First-principles data

hybrid DFT (HSE06) gives the Mg–Ga complex (MgHf–GaHf) in ordered Hf0.5Zr0.5O2 [Pc] (long-range-ordered alloy) (remark: the host may rearrange around Ga_Hf–Mg_Hf(+2); shallow levels aren't counted) a highest stable charge state q_max of 2 e.
DFT (r2SCAN) predicts that tetragonal Cu5Pt4 [I4/mmm] has a theoretical density of 15.29 g cm⁻³, a formation energy ΔEcp relative to the most competing phases of 40 meV atom⁻¹, an atomization energy per atom of 4.83 eV per atom and a total DOS at the Fermi energy of 0.66 per eV per atom.
DFT (r2SCAN) gives 121Sb Mössbauer spectroscopy of tetragonal CuHoSb2 [P4/nmm] a mean isomer shift δ with respect to InSb of 0.20 mm/s.
hybrid DFT (HSE06) gives C on O's site in pyrite-type SnO2 [Pa-3] (remark: further charges may be stable) a (4+/3+) thermodynamic transition level above the valence band edge of 2.48 eV, a (4+/3+) thermodynamic transition level below the conduction band edge of 0.09 eV, a (3+/2+) thermodynamic transition level above the valence band edge of 2.52 eV, a (3+/2+) thermodynamic transition level below the conduction band edge of 0.05 eV, a (2+/+) thermodynamic transition level above the valence band edge of 2.54 eV and a (2+/+) thermodynamic transition level below the conduction band edge of 0.02 eV.
r²SCAN+rVV10 predicts that monoclinic La6PSe5 [C2/m] has a Fermi-level density of states of 0.51 per eV per atom.
DFT (r2SCAN) gives Ti4GeC3 MAX phase a ħω_ph at 50% of cumulative ρ(77 K) of 14 meV.
hybrid DFT (HSE06) gives cubic Ga5CuO8 [F-43m] an ε_inf of 4.06, a refractive index (RI) of 2.02, a birefringence δ of 0.000, a sub-gap reflectivity R of 0.113 and an electronic part of the polarisability (αel) of 17.4 Å³ per formula unit.
DFT (PBEsol) predicts that rhombohedral B5P3AsSb [R3m] (+5.4% shear deformation between [1-100] and [0001]) has a wavenumber of the lowest-lying optical phonon at the Brillouin zone centre (negative if imaginary) of 84.05 1/cm.